| crystal | space group | functional | result |
|---|---|---|---|
| LiBaNpN3 | Cmcm | DFT (r2SCAN) | volume of the conventional unit cell 355.4 Å³; number of formula units Z 4 |
| NiGa2Se2 | R3m | DFT (r2SCAN) | volume of the conventional unit cell (hexagonal axes, 15 atoms) 306.3 Å³ |
| V3RuN | Pm-3m | DFT (r2SCAN) | volume of the conventional unit cell 58.95 Å³; number of formula units Z 1 |
| TiTcH | P4/mmm | DFT (r2SCAN) | volume of the conventional unit cell 32.19 Å³; number of atoms in the cell 3 |
| LaCo2Ni2Zn | Ama2 | PET-OMat-S (machine-learned potential) | volume of the conventional unit cell (24 atoms) 358.7 Å³ |
| HfSnO4 | P-421m | DFT-PBEsol | volume of the conventional unit cell (12 atoms) 148.4 Å³ |
| Hf4AuC2As | P-6m2 | DFT (LDA) | volume of the conventional unit cell (Z = 1) 123.2 Å³ |
| Ta2Rh3Zn | P-3m1 | DFT (r2SCAN) | volume of the conventional unit cell (12 atoms) 180.1 Å³ |
| Fr2K2OBrCl | I4mm | hybrid DFT (HSE06) | volume of the conventional unit cell 512.8 Å³; number of atoms in the cell 14; volume per atom 36.63 Å³ |
| CdGa2SnO6 | C2/c | DFT-PBEsol | volume of the conventional unit cell (Z = 4) 551.6 Å³ |
| NiAu2InBi | P3m1 | hybrid DFT (HSE06) | volume of the conventional unit cell 227.3 Å³; number of atoms in the cell 10 |
| Cs3Bi2Br9 perovskite | - | r2SCAN+rVV10 | volume of the conventional unit cell (14 atoms) 529.2 Å³ |